First-principles data

PBE-D3(BJ) predicts that SiO2-STF at T = 308 K and P = 2 bar has an E − E_quartz of 10.8 kJ/mol per T.